DFT results

r²SCAN predicts that Y₂Ir₃Ge₅ (space group Ibam) has an ε2^inter(3 eV) of 14 and an ε2^inter(5 eV) of 11.
r²SCAN gives NdCrS₃ (space group Pnma) an average on-site force constant of Nd of 117 N/m, an average on-site force constant of Cr of 175 N/m and an average on-site force constant of S of 128 N/m.
r²SCAN+U predicts that AgCdFeF₆ (space group P4₂nm) has an occupation n_2p per F atom of 5.7 and a centroid of the occupied F 2p PDOS (E_VBM = 0) of -4.17 eV.
r²SCAN predicts that MgLu₃O (space group Pm3̄m) has a shear modulus (VRH average) of 53.99 GPa, a Hill Young's modulus EH of 132.2 GPa, a C11 of 142.0 GPa, a C12 of 49.07 GPa, a C44 of 59.70 GPa and a Voigt-Reuss-Hill Poisson ratio ν_VRH of 0.225.
r²SCAN with HSE06 band edges predicts that the point defect K_{Ba} in BaBi₂O₆ (space group P3̄1m) has an E_ZPL (electron capture, initial charge 0) of 1.87 eV, an E_rel (e⁻ capture at q = 0) of 0.97 eV, an average vibrational quantum for electron capture by a centre of charge 0 of 45 meV, a HR factor S, lower limit (e⁻ capture, charge state 0) of 21.3, a classical energy barrier to non-radiative electron capture by the defect in charge state 0 of 0.21 eV and a luminescence band maximum for radiative capture of an electron by the defect with charge 0 of 0.91 eV.
r²SCAN, with independent particles gives MnFe₃Si₄ (space group R3) a k_film(248 nm) of 1.76 and a film refractive index at 248 nm of 3.10.
HSE predicts that RbBi₂Br₇ (space group P1̄) has a theoretical min. direct gap of 3.74 eV, a theoretical Eg^SOC of 2.86 eV and a theoretical lowest direct bandgap including spin-orbit interaction of 2.88 eV.
r²SCAN gives the (101̄2) surface plane of SrTl₂ (space group P6₃/mmc) a N₂ adsorption energy ΔE_ads in the molecular state from r2SCAN of -0.24 eV.
r²SCAN+rVV10 predicts that orthorhombic Sc₂S₃(001) on a cubic Ar(110) substrate has a work of separation W_sep of 0.237 J/m2, a shortest interatomic distance across the interface of 3.04 Å and an interfacial dipole of 0.726 eV.
r²SCAN+rVV10 gives Ag4TiTe4 (space group I-42m) (at 300 K) a cubic anharmonic force as a percentage of the harmonic force at classical thermal displacements of 25, a percentage share of four-phonon interactions in the scattering of heat-conducting phonons of 37 and a coherence contribution to lattice thermal conductivity in percent of 14.
r²SCAN gives IrPt3Sb8 (space group R-3) a mean Bader atomic volume of iridium of 22.1 Å^3, a mean Bader atomic volume of platinum of 22.9 Å^3 and a mean Bader atomic volume of antimony of 22.8 Å^3.
r²SCAN predicts that Sm2Co5Ga2 (space group R-3m) has a G of 50.6 GPa, a modulus of elasticity of 132 GPa, a Poisson's ratio of 0.31, a density ρ of 8.82 g/cm^3, a B of 116 GPa and a universal anisotropic index of 0.32.